* Ag1 Br6 Na1 Pb2 in R3, no. 146: r²SCAN+rVV10 formation energy relative to the convex hull 36 meV atom⁻¹, cohesive energy of the solid 2.98 eV/atom, ρ 5.35 g/cm³, formation enthalpy with spin-orbit coupling -0.986 eV/atom